Computed values

r²SCAN predicts that hexagonal Zr6TiSb2 (P-62m) has a heat of formation of -0.49 eV atom⁻¹.
r²SCAN gives La10In3Te3 (P-62m) a heat of formation of -0.92 eV atom⁻¹.
r2SCAN+rVV10 gives tetragonal Cs2AgICl6 (I4/mmm) a heat of formation of -1.25 eV atom⁻¹.
r²SCAN gives Nb5S4 (I4/m) a heat of formation of -1.02 eV atom⁻¹.
r2SCAN+U predicts that monoclinic Mn3SnO8 (P2) has a heat of formation of -1.81 eV atom⁻¹.
r²SCAN predicts that AlB2-type TaB2 (spin-unpolarized) has a heat of formation of -0.68 eV atom⁻¹. As measured, TaB2 (P6/mmm) has a formation enthalpy of -209.3 kJ/mol (298 K).
r²SCAN gives rhombohedral NaSbS2 (R3m) a heat of formation of -0.72 eV atom⁻¹.
HSE06 gives WTaPd4 (P4/mmm) (remark: doubtful: it includes the strain energy of another functional's geometry) a heat of formation of -0.22 eV atom⁻¹.
MACE-MPA-0 (machine-learned potential) gives Sc2SeTe (P63/mmc) a heat of formation of -1.33 eV atom⁻¹.
r2SCAN+U predicts that ZnCo2HfO6 (P21) has a heat of formation of -2.08 eV atom⁻¹.
r2SCAN+rVV10 gives ZnSnSiO5 (P-1) a heat of formation of -2.22 eV atom⁻¹.
PBEsol gives orthorhombic MgCd3F8 (Immm) a heat of formation of -2.47 eV atom⁻¹.
r²SCAN predicts that GaRuO4 (P21/c) has a heat of formation of -1.47 eV atom⁻¹.
r²SCAN gives Mg3Pd6Cu (P21/m) a heat of formation of -0.51 eV atom⁻¹.
r²SCAN predicts that tetragonal V4MoMn (P4/mmm) has a heat of formation of -0.10 eV atom⁻¹.
r2SCAN+rVV10 gives GaSO3Cl2F (P-1) a heat of formation of -1.53 eV atom⁻¹.